DFT results

## monoclinic Hf2Mn2Si2C (C2/m)
r²SCAN results
energy above the convex hull: 118 meV per atom
cohesive energy: 5.77 eV atom⁻¹
D(EF): 0.41 per eV per atom
band value of the electronic specific heat coefficient: 6.79 mJ/(mol K²)
mass density: 9.23 g/cm³
SOC-corrected formation energy: -0.604 eV atom⁻¹

## Na6Cu3P4O16 (I-43d)
a learned potential, harmonic, at constant volume, without any electrons' part, on a structure that the potential relaxed and DFT didn't results
constant-volume heat capacity CV at 298 K (MLIP, harmonic approximation): 505 J/(mol K)

## cubic ScMgPdCu (F-43m)
r²SCAN results
energy above the convex hull: 26 meV per atom
cohesive energy: 3.94 eV atom⁻¹
D(EF): 0.60 per eV per atom
band value of the electronic specific heat coefficient: 5.68 mJ/(mol K²)
mass density: 6.02 g/cm³

## tetragonal CoIrIn4 (I422)
PBEsol+DMFT results
electronic specific heat coefficient Cel/T: 11.790 mJ/(mol K²)

## tetragonal RhPd (I4_1/amd)
PBEsol+DMFT results
electronic specific heat coefficient Cel/T: 10.232 mJ/(mol K²)

## orthorhombic ordered YGe0.75Si0.25 (Pmm2)
r²SCAN results
energy above the convex hull: 5 meV per atom
cohesive energy: 5.05 eV atom⁻¹
D(EF): 0.44 per eV per atom
band value of the electronic specific heat coefficient: 2.08 mJ/(mol K²)
mass density: 5.56 g/cm³

## α-Sr2VO4 (I4/mmm), +3% biaxial strain in the (001) plane, other dimensions held
PBEsol+DMFT results
electronic specific heat coefficient Cel/T: 40.215 mJ/(mol K²)

## L12 PtNi3 (Pm-3m)
PBEsol+DMFT results
electronic specific heat coefficient Cel/T: 40.84 mJ/(mol K²)